Task: estimate the HSE result for Be4CdTe5 [P-4m2] (temperature: 300).
Answer: lattice thermal conductivity along c at 300 K by the Boltzmann equation in HSE06 4.78 W/(m K)